DFT results

β-FeSi2, (110) surface plane by r2SCAN+rVV10 -> surface semilocal electron affinity 4.10 eV, surface semilocal ionisation energy 5.08 eV; vs expt.: FeSi2 (β, Cmce): surface ionisation energy 4.71 eV (n-type film, epitaxial on Si(111), photoelectron threshold)
As2S3 (P21/c), (010) surface by r2SCAN+rVV10 -> surface semilocal electron affinity 3.90 eV, surface semilocal ionisation energy 5.80 eV
monoclinic SmNbO4, (010) surface plane by r2SCAN+rVV10 (remark: 4f levels left out) -> surface semilocal electron affinity 3.36 eV, surface semilocal ionisation energy 7.49 eV